crystal  symmetry  method  result
tetragonal TaNiRuZn  I-4m2  DFT (r2SCAN)  unscreened free-carrier plasma energy ħω_p 4.57 eV; lowest unscreened intraband plasma energy over electric-field directions 2.01 eV; lowest bulk plasmon energy 17.11 eV; solar absorptance at zero transmittance 43 %; visible light transmittance of a 10 nm film 15 %; spectral width of the hyperbolic regime 0.00 eV
hexagonal Hf6BAs2  P-62m  DFT (r2SCAN)  unscreened free-carrier plasma energy ħω_p 2.61 eV; lowest unscreened intraband plasma energy over electric-field directions 1.42 eV; lowest bulk plasmon energy 19.14 eV; solar absorptance at zero transmittance 46 %; visible light transmittance of a 10 nm film 19 %; spectral width of the hyperbolic regime 0.19 eV
orthorhombic LaRhSn  Pnma  DFT (r2SCAN)  unscreened free-carrier plasma energy ħω_p 2.65 eV; lowest unscreened intraband plasma energy over electric-field directions 2.37 eV; lowest bulk plasmon energy 13.06 eV; solar absorptance at zero transmittance 47 %; visible light transmittance of a 10 nm film 29 %; spectral width of the hyperbolic regime 0.00 eV
tetragonal SrMg9Al2  I4_1/amd  DFT (r2SCAN)  unscreened free-carrier plasma energy ħω_p 3.32 eV; lowest unscreened intraband plasma energy over electric-field directions 3.09 eV; lowest bulk plasmon energy 11.02 eV; plasmonic figure of merit −ε′/ε″ at 633 nm 1.0; solar absorptance at zero transmittance 22 %; visible light transmittance of a 10 nm film 17 %
Mn2TiSn  Fm-3m  DFT (r2SCAN)  unscreened free-carrier plasma energy ħω_p 3.95 eV; lowest bulk plasmon energy 15.95 eV; plasmonic figure of merit −ε′/ε″ at 633 nm 0.10; solar absorptance at zero transmittance 47 %; visible light transmittance of a 10 nm film 26 %; average imaginary part of the interband relative permittivity (800–2500 nm) 25
tetragonal Ni5Rh2Cu  I4/mmm  DFT (r2SCAN)  unscreened free-carrier plasma energy ħω_p 5.78 eV; lowest unscreened intraband plasma energy over electric-field directions 5.34 eV; plasmonic figure of merit −ε′/ε″ at 633 nm 0.76; solar absorptance at zero transmittance 25 %; visible light transmittance of a 10 nm film 18 %; spectral width of the hyperbolic regime 0.00 eV
hexagonal Y2Co3Ge  P6_3/mmc  DFT (r2SCAN)  unscreened free-carrier plasma energy ħω_p 2.43 eV; lowest unscreened intraband plasma energy over electric-field directions 2.08 eV; lowest bulk plasmon energy 15.49 eV; plasmonic figure of merit −ε′/ε″ at 633 nm 0.03; solar absorptance at zero transmittance 43 %; visible light transmittance of a 10 nm film 22 %
MgNi6Ge6  P6/mmm  DFT (r2SCAN)  unscreened free-carrier plasma energy ħω_p 3.95 eV; lowest unscreened intraband plasma energy over electric-field directions 3.12 eV; lowest bulk plasmon energy 18.19 eV; plasmonic figure of merit −ε′/ε″ at 633 nm 0.05; solar absorptance at zero transmittance 43 %; visible light transmittance of a 10 nm film 26 %
VMo3P2  Immm  DFT (r2SCAN)  unscreened free-carrier plasma energy ħω_p 4.35 eV; lowest unscreened intraband plasma energy over electric-field directions 4.17 eV; lowest bulk plasmon energy 22.89 eV; solar absorptance at zero transmittance 40 %; visible light transmittance of a 10 nm film 15 %; spectral width of the hyperbolic regime 0.00 eV
hexagonal BaSn5  P6/mmm  DFT (r2SCAN)  unscreened free-carrier plasma energy ħω_p 6.55 eV; lowest unscreened intraband plasma energy over electric-field directions 3.36 eV; lowest bulk plasmon energy 11.92 eV; plasmonic figure of merit −ε′/ε″ at 633 nm 0.65; solar absorptance at zero transmittance 28 %
cubic Mn2Rh2O7  Fd-3m  r2SCAN+U  unscreened free-carrier plasma energy ħω_p 1.92 eV; lowest bulk plasmon energy 8.74 eV; plasmonic figure of merit −ε′/ε″ at 633 nm 0.15; solar absorptance at zero transmittance 60 %; visible light transmittance of a 10 nm film 73 %; average imaginary part of the interband relative permittivity (800–2500 nm) 18
tetragonal Ni5Cu  P4/mmm  DFT (r2SCAN)  unscreened free-carrier plasma energy ħω_p 6.68 eV; lowest unscreened intraband plasma energy over electric-field directions 6.48 eV; lowest bulk plasmon energy 5.02 eV; plasmonic figure of merit −ε′/ε″ at 633 nm 0.69; solar absorptance at zero transmittance 27 %; visible light transmittance of a 10 nm film 21 %
tetragonal BaYGa2  P4/mmm  DFT (r2SCAN)  unscreened free-carrier plasma energy ħω_p 4.49 eV; lowest unscreened intraband plasma energy over electric-field directions 3.19 eV; lowest bulk plasmon energy 10.71 eV; plasmonic figure of merit −ε′/ε″ at 633 nm 0.10; solar absorptance at zero transmittance 43 %; visible light transmittance of a 10 nm film 23 %
NaSrAg2Te4  I4mm  r2SCAN+rVV10  unscreened free-carrier plasma energy ħω_p 4.54 eV; lowest unscreened intraband plasma energy over electric-field directions 0.16 eV; lowest bulk plasmon energy 2.14 eV; width of the transparency window above the plasmon 0.00 eV; solar absorptance at zero transmittance 50 %
tetragonal BaPd4Ge4  I4/m  DFT (r2SCAN)  unscreened free-carrier plasma energy ħω_p 3.15 eV; lowest unscreened intraband plasma energy over electric-field directions 2.77 eV; lowest bulk plasmon energy 12.19 eV; plasmonic figure of merit −ε′/ε″ at 633 nm 0.41; solar absorptance at zero transmittance 41 %; visible light transmittance of a 10 nm film 25 %
trigonal LaY2S3  P-3m1  DFT (r2SCAN)  unscreened free-carrier plasma energy ħω_p 5.74 eV; lowest unscreened intraband plasma energy over electric-field directions 5.65 eV; lowest bulk plasmon energy 2.92 eV; width of the transparency window above the plasmon 0.00 eV; plasmonic figure of merit −ε′/ε″ at 633 nm 2.6; solar absorptance at zero transmittance 27 %
tetragonal TiVW  P4/nmm  DFT (r2SCAN)  unscreened free-carrier plasma energy ħω_p 4.92 eV; lowest unscreened intraband plasma energy over electric-field directions 2.26 eV; lowest bulk plasmon energy 15.30 eV; plasmonic figure of merit −ε′/ε″ at 633 nm 0.10; solar absorptance at zero transmittance 37 %; visible light transmittance of a 10 nm film 21 %
orthorhombic Hf3TaC4  Cmmm  DFT (r2SCAN)  unscreened free-carrier plasma energy ħω_p 5.49 eV; lowest bulk plasmon energy 21.99 eV; solar absorptance at zero transmittance 53 %; visible light transmittance of a 10 nm film 38 %; spectral width of the hyperbolic regime 0.00 eV; average imaginary part of the interband relative permittivity (800–2500 nm) 6.8
monoclinic Nb2IrSe6  C2/m  r2SCAN+rVV10  unscreened free-carrier plasma energy ħω_p 1.97 eV; lowest unscreened intraband plasma energy over electric-field directions 0.40 eV; lowest bulk plasmon energy 20.90 eV; solar absorptance at zero transmittance 64 %; visible light transmittance of a 10 nm film 41 %; spectral width of the hyperbolic regime 0.35 eV
Zr4NiSi  I422  DFT (r2SCAN)  unscreened free-carrier plasma energy ħω_p 2.90 eV; lowest unscreened intraband plasma energy over electric-field directions 2.72 eV; lowest bulk plasmon energy 17.02 eV; plasmonic figure of merit −ε′/ε″ at 633 nm 0.39; solar absorptance at zero transmittance 38 %; visible light transmittance of a 10 nm film 27 %
orthorhombic ordered Ba0.5Ca0.5Ag5  Pmmm  DFT (r2SCAN)  unscreened free-carrier plasma energy ħω_p 5.30 eV; lowest unscreened intraband plasma energy over electric-field directions 4.32 eV; lowest bulk plasmon energy 3.35 eV; width of the transparency window above the plasmon 0.00 eV; plasmonic figure of merit −ε′/ε″ at 633 nm 1.8; solar absorptance at zero transmittance 23 %
orthorhombic Ag4Au8Si  Pmm2  DFT (r2SCAN)  unscreened free-carrier plasma energy ħω_p 5.52 eV; lowest unscreened intraband plasma energy over electric-field directions 4.46 eV; plasmonic figure of merit −ε′/ε″ at 633 nm 2.4; solar absorptance at zero transmittance 21 %; visible light transmittance of a 10 nm film 45 %; spectral width of the hyperbolic regime 0.00 eV
MgRh2Sn  Fm-3m  DFT (r2SCAN)  unscreened free-carrier plasma energy ħω_p 4.70 eV; lowest bulk plasmon energy 18.25 eV; solar absorptance at zero transmittance 47 %; visible light transmittance of a 10 nm film 29 %; average imaginary part of the interband relative permittivity (800–2500 nm) 21
tetragonal MgIn4Sn5  P4/mmm  DFT (r2SCAN)  unscreened free-carrier plasma energy ħω_p 8.91 eV; lowest unscreened intraband plasma energy over electric-field directions 8.59 eV; lowest bulk plasmon energy 12.38 eV; plasmonic figure of merit −ε′/ε″ at 633 nm 1.9; solar absorptance at zero transmittance 13 %; visible light transmittance of a 10 nm film 13 %